Simulation summary

r2SCAN+rVV10 predicts that AuF₂ in Immm has a rms displacement at 298 K (Au, a) of 0.077 Å, a rms displacement at 298 K (Au, b) of 0.138 Å, a rms displacement at 298 K (Au, c) of 0.132 Å, a rms displacement at 298 K (F, a) of 0.104 Å, a rms displacement at 298 K (F, b) of 0.170 Å and a rms displacement at 298 K (F, c) of 0.136 Å.

r2SCAN predicts that MgAl₁₀O₁₆ in R3m has a rms displacement at 298 K (Mg, c) of 0.069 Å, a rms displacement at 298 K (Mg, perpendicular to c) of 0.061 Å, a rms displacement at 298 K (Al, c) of 0.060 Å, a rms displacement at 298 K (Al, perpendicular to c) of 0.056 Å, a rms displacement at 298 K (O, c) of 0.064 Å and a rms displacement at 298 K (O, perpendicular to c) of 0.061 Å.

r2SCAN+rVV10 predicts that ordered Sr₀.₂₅Ca₀.₇₅Te in Cmmm has a rms displacement at 298 K (Sr, a) of 0.104 Å, a rms displacement at 298 K (Sr, b) of 0.105 Å, a rms displacement at 298 K (Sr, c) of 0.102 Å, a rms displacement at 298 K (Ca, a) of 0.110 Å, a rms displacement at 298 K (Ca, b) of 0.111 Å and a rms displacement at 298 K (Ca, c) of 0.110 Å.

r2SCAN gives NaZr2(PO4)3 in R-3c a rms displacement at 298 K (Na, c) of 0.102 Å, a rms displacement at 298 K (Na, perpendicular to c) of 0.199 Å, a rms displacement at 298 K (Zr, c) of 0.065 Å, a rms displacement at 298 K (Zr, perpendicular to c) of 0.069 Å, a rms displacement at 298 K (P, c) of 0.080 Å and a rms displacement at 298 K (P, perpendicular to c) of 0.070 Å.

r2SCAN gives YPdGa in Pnma a rms displacement at 298 K (Y, a) of 0.091 Å, a rms displacement at 298 K (Y, b) of 0.096 Å, a rms displacement at 298 K (Y, c) of 0.094 Å, a rms displacement at 298 K (Pd, a) of 0.108 Å, a rms displacement at 298 K (Pd, b) of 0.086 Å and a rms displacement at 298 K (Pd, c) of 0.093 Å.

r2SCAN+U predicts that Co₃O₂F₄ in P2₁/c has a rms displacement at 298 K (Co, a) of 0.072 Å, a rms displacement at 298 K (Co, b) of 0.071 Å, a rms displacement at 298 K (Co, c) of 0.066 Å, a rms displacement at 298 K (O, a) of 0.090 Å, a rms displacement at 298 K (O, b) of 0.085 Å and a rms displacement at 298 K (O, c) of 0.077 Å.

r2SCAN predicts that AlVO₄ in C2/m has a rms displacement at 298 K (O, a) of 0.075 Å, a rms displacement at 298 K (O, b) of 0.076 Å and a rms displacement at 298 K (O, c) of 0.078 Å.

r2SCAN predicts that CuMg₂(PO₄)₂ in P-1 has a rms displacement at 298 K (P, a) of 0.065 Å, a rms displacement at 298 K (P, b) of 0.068 Å, a rms displacement at 298 K (P, c) of 0.067 Å, a rms displacement at 298 K (O, a) of 0.085 Å, a rms displacement at 298 K (O, b) of 0.086 Å and a rms displacement at 298 K (O, c) of 0.088 Å.

r2SCAN gives Li₃Ca₂USe₆ in C2/m a rms displacement at 298 K (Li, a) of 0.214 Å, a rms displacement at 298 K (Li, b) of 0.215 Å, a rms displacement at 298 K (Li, c) of 0.189 Å, a rms displacement at 298 K (Ca, a) of 0.100 Å, a rms displacement at 298 K (Ca, b) of 0.100 Å and a rms displacement at 298 K (Ca, c) of 0.125 Å.

r2SCAN gives Li₇VN₄ in P4₂/nmc a rms displacement at 298 K (Li, c) of 0.105 Å, a rms displacement at 298 K (Li, perpendicular to c) of 0.108 Å, a rms displacement at 298 K (V, c) of 0.057 Å, a rms displacement at 298 K (V, perpendicular to c) of 0.058 Å, a rms displacement at 298 K (N, c) of 0.075 Å and a rms displacement at 298 K (N, perpendicular to c) of 0.074 Å.

r2SCAN gives Sr2Ni2ZrS5 in C2/m a rms displacement at 298 K (Zr, a) of 0.094 Å, a rms displacement at 298 K (Zr, b) of 0.088 Å, a rms displacement at 298 K (Zr, c) of 0.092 Å, a rms displacement at 298 K (S, a) of 0.093 Å, a rms displacement at 298 K (S, b) of 0.089 Å and a rms displacement at 298 K (S, c) of 0.091 Å.

r2SCAN+U predicts that CoPtO₂ in R-3m has a rms displacement at 298 K (Co, c) of 0.045 Å, a rms displacement at 298 K (Co, perpendicular to c) of 0.047 Å, a rms displacement at 298 K (Pt, c) of 0.044 Å, a rms displacement at 298 K (Pt, perpendicular to c) of 0.056 Å, a rms displacement at 298 K (O, c) of 0.052 Å and a rms displacement at 298 K (O, perpendicular to c) of 0.059 Å.

r2SCAN+U gives NiIr₂F₉ in P321 a rms displacement at 298 K (Ni, c) of 0.092 Å, a rms displacement at 298 K (Ni, perpendicular to c) of 0.091 Å, a rms displacement at 298 K (Ir, c) of 0.066 Å, a rms displacement at 298 K (Ir, perpendicular to c) of 0.076 Å, a rms displacement at 298 K (F, c) of 0.123 Å and a rms displacement at 298 K (F, perpendicular to c) of 0.115 Å.

r2SCAN gives ZnInCrS4 in Imma a rms displacement at 298 K (Cr, a) of 0.076 Å, a rms displacement at 298 K (Cr, b) of 0.079 Å, a rms displacement at 298 K (Cr, c) of 0.076 Å, a rms displacement at 298 K (S, a) of 0.082 Å, a rms displacement at 298 K (S, b) of 0.085 Å and a rms displacement at 298 K (S, c) of 0.083 Å.

r2SCAN+rVV10 predicts that ScSbS₃ in P2₁/m has a rms displacement at 298 K (Sc, a) of 0.089 Å, a rms displacement at 298 K (Sc, b) of 0.089 Å, a rms displacement at 298 K (Sc, c) of 0.109 Å, a rms displacement at 298 K (Sb, a) of 0.096 Å, a rms displacement at 298 K (Sb, b) of 0.091 Å and a rms displacement at 298 K (Sb, c) of 0.115 Å.

r2SCAN gives ZnP₃O₉ in Cc a rms displacement at 298 K (O, a) of 0.115 Å, a rms displacement at 298 K (O, b) of 0.121 Å and a rms displacement at 298 K (O, c) of 0.116 Å.